Calculated properties

formula, symmetry, functional, result
rhombohedral LaPdCuIn, "R3m, No. 160", r2SCAN meta-GGA, 5d-projected local density of states at the Fermi level per eV per lanthanum atom 1.26; 4f-projected local density of states at the Fermi level per eV per lanthanum atom 0.096; 4d-projected local density of states at the Fermi level per eV per palladium atom 0.30; 3d-projected local density of states at the Fermi level per eV per copper atom 0.18; 5s-projected local density of states at the Fermi level per eV per indium atom 0.033; 5p-projected local density of states at the Fermi level per eV per indium atom 0.98
cubic MnIrCuGa, "F-43m, No. 216", r2SCAN meta-GGA, 3d-projected local density of states at the Fermi level per eV per manganese atom 0.30; 5d-projected local density of states at the Fermi level per eV per iridium atom 0.38; 3d-projected local density of states at the Fermi level per eV per copper atom 0.096; 4s-projected local density of states at the Fermi level per eV per gallium atom 0.035; 4p-projected local density of states at the Fermi level per eV per gallium atom 0.20
orthorhombic Ag2AlS3, "Imm2, No. 44", r2SCAN meta-GGA, 4d-projected local density of states at the Fermi level per eV per silver atom 0.40; 3p-projected local density of states at the Fermi level per eV per aluminum atom 0.031; 3p-projected local density of states at the Fermi level per eV per sulfur atom 0.65
tetragonal Li2Sc2IrPdSn2, "P-4m2, No. 115", r2SCAN meta-GGA, 3d-projected local density of states at the Fermi level per eV per scandium atom 0.81; 5d-projected local density of states at the Fermi level per eV per iridium atom 0.48; 4d-projected local density of states at the Fermi level per eV per palladium atom 0.082; 5s-projected local density of states at the Fermi level per eV per tin atom 0.013; 5p-projected local density of states at the Fermi level per eV per tin atom 0.40
trigonal Mg3Ni9C2P, "P-3m1, No. 164", r2SCAN meta-GGA, 3d-projected local density of states at the Fermi level per eV per nickel atom 0.49; 2p-projected local density of states at the Fermi level per eV per carbon atom 0.28; 3p-projected local density of states at the Fermi level per eV per phosphorus atom 0.28
monoclinic Ba3Ca2Sb4, "C2/m, No. 12", r2SCAN+rVV10, 5d-projected local density of states at the Fermi level per eV per barium atom 0.052; 3d-projected local density of states at the Fermi level per eV per calcium atom 0.021; 5s-projected local density of states at the Fermi level per eV per antimony atom 0.007; 5p-projected local density of states at the Fermi level per eV per antimony atom 0.075
Ir2ZrGa, I4/mmm, r2SCAN meta-GGA, 5d-projected local density of states at the Fermi level per eV per iridium atom 0.20; 4d-projected local density of states at the Fermi level per eV per zirconium atom 0.22; 4s-projected local density of states at the Fermi level per eV per gallium atom 0.025; 4p-projected local density of states at the Fermi level per eV per gallium atom 0.17
orthorhombic La2Pd3Cu, "Pmm2, No. 25", r2SCAN meta-GGA, 5d-projected local density of states at the Fermi level per eV per lanthanum atom 0.56; 4f-projected local density of states at the Fermi level per eV per lanthanum atom 0.050; 4d-projected local density of states at the Fermi level per eV per palladium atom 0.17; 3d-projected local density of states at the Fermi level per eV per copper atom 0.11
rhombohedral Ni2MnRhO6, "R3, No. 146", r2SCAN+U, 3d-projected local density of states at the Fermi level per eV per nickel atom 0.26; 3d-projected local density of states at the Fermi level per eV per manganese atom 0.13; 4d-projected local density of states at the Fermi level per eV per rhodium atom 1.28; 2p-projected local density of states at the Fermi level per eV per oxygen atom 0.35
orthorhombic Y4Rh3Ge, "Pmm2, No. 25", r2SCAN meta-GGA, 4d-projected local density of states at the Fermi level per eV per yttrium atom 0.42; 4d-projected local density of states at the Fermi level per eV per rhodium atom 0.30; 4s-projected local density of states at the Fermi level per eV per germanium atom 0.016; 4p-projected local density of states at the Fermi level per eV per germanium atom 0.68
orthorhombic NdZn2, "Imma, No. 74", r2SCAN meta-GGA, 5d-projected local density of states at the Fermi level per eV per neodymium atom 1.47; 3d-projected local density of states at the Fermi level per eV per zinc atom 0.014
tetragonal ScNi2Rh, "P4/mmm, No. 123", r2SCAN meta-GGA, 3d-projected local density of states at the Fermi level per eV per scandium atom 0.37; 3d-projected local density of states at the Fermi level per eV per nickel atom 0.60; 4d-projected local density of states at the Fermi level per eV per rhodium atom 0.66